First-principles data

MgBeSi₂P₄ (space group I-4, no. 82), V_Mg / r2SCAN with HSE06 band edges (remark: further charges may be stable) / trap level Et − Ev (−/2−): 1.28 eV / trap depth Ec − Et (−/2−): 0.69 eV
monoclinic hafnium dioxide, Hᵢ-V_Hf associate / PBE0 (remark: the host may rearrange around v_Hf–H_i(-5); v_Hf–H_i(-5) may not be converged) / trap level Et − Ev (3−/5−): 5.74 eV